crystal & space group & case & theory & remark & result & experiment \\
\hline
Ag$_3$Zn$_5$ & Cmmm & - & DFT (r2SCAN) & - & Ag 4d PDOS at E$_F$ (states/eV/Ag atom) 0.030; Zn 3d PDOS at E$_F$ (states/eV/Zn atom) 0.004 & - \\
Ca$_2$MnVO$_6$ & P-1 & - & r2SCAN+U & - & density 4.31 g/cm³ & - \\
Ni$_8$Zn$_2$Sn & C2/m & - & DFT (r2SCAN) & - & density of states at the Fermi energy including spin-orbit interaction 0.74 per eV per atom & - \\
Ba$_2$FeS$_3$ & Pnma & - & r2SCAN+rVV10 & - & stiffness coefficient c$_{44}$ 26.3 GPa; stiffness coefficient c$_{55}$ 31.8 GPa; stiffness coefficient c$_{66}$ 26.9 GPa & - \\
Ta$_4$CrSi$_3$ & I4/mcm & - & DFT (r2SCAN) & - & largest sphere-integrated spin magnetic moment 2.35 μ_B & - \\
MgP$_2$ & P4$_3$2$_1$2 & (001) surface plane, Mg-terminated, with P beneath & DFT (r2SCAN) & - & surface relaxation Δz of the outer Mg atoms (relative to the slab center, outward positive) -0.46 Å & - \\
Ca4Bi6O13 & Amm2 & (010) surface & r2SCAN+rVV10 & - & surface energy σ 0.51 J/m^2 & - \\
YB$_4$ & P4/mbm & - & DFT (r2SCAN) & - & shear modulus of elasticity 149 GPa; Young's modulus 352 GPa & Young's modulus 350 GPa \\
Ta$_6$O$_{13}$(TeO$_3$)$_2$ & P6$_3$/m & Tm-on-Te substitution & r2SCAN+rVV10 with HSE06 band edges & 4f levels left out & (3+/1+) transition level above the valence band 1.22 eV; (3+/1+) transition level below the conduction band 3.11 eV; (1+/1-) transition level above the valence band 2.06 eV; (1+/1-) transition level below the conduction band 2.27 eV & - \\
BaCr$_2$Nb$_2$O$_{11}$ & C2 & - & r2SCAN+U & - & stiffness coefficient c$_{11}$ 77.3 GPa; stiffness coefficient c$_{12}$ 11.5 GPa; stiffness coefficient c$_{13}$ 26.6 GPa; stiffness coefficient c$_{22}$ 85.5 GPa; stiffness coefficient c$_{23}$ 31.5 GPa; stiffness coefficient c$_{33}$ 96.8 GPa & - \\
Sc$_2$InSe & R-3m & (11-20) surface plane, slab thickness = 7.3 Å & r2SCAN+SOC & doubtful: it includes the strain energy of another functional's geometry & surface energy σ 1.04 J/m^2 & - \\
RhAl$_3$S$_6$ & R-3 & - & DFT (LDA) & - & Debye temperature from elastic constants 487.7 K & - \\